{"compound": "AlIn2Y2N5", "space_group": "No. 166", "method": "r2SCAN", "cell volume (hexagonal axes, 30 atoms) [Å³]": 376.4}
{"compound": "YIrF6", "space_group": "No. 148", "method": "SevenNet-0 (machine-learned potential)", "cell volume (hexagonal axes) [Å³]": 384.1, "number of formula units Z": 3, "volume per atom [Å³]": 16.01}
{"compound": "TiPt2Se5Te", "space_group": "Cm", "method": "rVV10", "cell volume [Å³]": 433.6, "number of formula units Z": 2, "volume per atom [Å³]": 24.09}
{"compound": "EuNdC12", "space_group": "Fm-3m", "method": "PBE+U", "cell volume (56 atoms) [Å³]": 555.0, "volume per atom [Å³]": 9.910}
{"compound": "Al3Os9Y4La2", "space_group": "No. 166", "method": "r2SCAN", "cell volume (hexagonal axes) [Å³]": 999.5, "number of atoms in the cell": 54, "volume per atom [Å³]": 18.51}
{"compound": "LuSeCl", "space_group": "No. 216", "method": "HSE06", "cell volume [Å³]": 296.5, "number of atoms in the cell": 12}
{"compound": "Hf3Ti4N7", "space_group": "R-3m", "method": "PET-MAD-S 1.6 (machine-learned potential)", "cell volume (hexagonal axes, 42 atoms) [Å³]": 438.7}
{"compound": "KCuTe2Se2", "space_group": "P21", "method": "r2SCAN", "cell volume (24 atoms) [Å³]": 717.8}
{"compound": "InScN2", "space_group": "No. 156", "method": "PBEsol", "cell volume (4 atoms) [Å³]": 58.81}
{"compound": "Pt3RhLa2Ge4", "space_group": "No. 115", "method": "r2SCAN", "cell volume [Å³]": 192.0, "number of atoms in the cell": 10}
{"compound": "Zr2SiAsTe2", "space_group": "No. 115", "method": "r²SCAN+rVV10", "cell volume (Z = 1) [Å³]": 140.2, "volume per atom [Å³]": 23.36}
{"compound": "Hf3YN3", "space_group": "No. 58", "method": "r2SCAN", "cell volume [Å³]": 391.4, "number of atoms in the cell": 28}
{"compound": "InAuCu2", "space_group": "No. 123", "method": "PET-OMat-S (machine-learned potential)", "cell volume (4 atoms) [Å³]": 63.19}
{"compound": "CaLaAu2As2", "space_group": "P-3m1", "method": "HSE06", "cell volume [Å³]": 139.6, "number of formula units Z": 1}
{"compound": "YCo2Ge2", "space_group": "Fmmm", "method": "HISS", "cell volume (Z = 4) [Å³]": 304.1}
{"compound": "Ge2Si3C5", "space_group": "No. 8", "method": "PBE", "cell volume [Å³]": 223.1, "number of atoms in the cell": 20}
{"compound": "C12H10CuN12", "space_group": "No. 2", "method": "r²SCAN+D3(BJ)", "cell volume (35 atoms) [Å³]": 362.4, "volume per atom [Å³]": 10.36}
{"compound": "RbCs3Se2", "space_group": "No. 115", "method": "SCAN+rVV10", "cell volume [Å³]": 284.5, "number of formula units Z": 1}
{"compound": "RaAt2", "space_group": "No. 225", "method": "r²SCAN+rVV10", "cell volume (12 atoms) [Å³]": 642.6}
{"compound": "MnFeCo", "space_group": "P3m1", "method": "PET-OMat-S (machine-learned potential)", "cell volume [Å³]": 30.91, "number of formula units Z": 1, "volume per atom [Å³]": 10.30}
{"compound": "wurtzite InAs", "space_group": "P63mc", "method": "GFN1-xTB (tight binding)", "cell volume (4 atoms) [Å³]": 112.4}
{"compound": "ReSrBa2O6", "space_group": "No. 87", "method": "PBEsol", "cell volume [Å³]": 306.5, "number of atoms in the cell": 20}
{"compound": "TiAsTe", "space_group": "No. 71", "method": "r2SCAN", "cell volume [Å³]": 243.5, "number of atoms in the cell": 12, "volume per atom [Å³]": 20.29}
{"compound": "Ba2Bi", "space_group": "I4/mmm", "method": "PET-OMAD-S (machine-learned potential)", "cell volume [Å³]": 518.1, "number of formula units Z": 4, "volume per atom [Å³]": 43.17}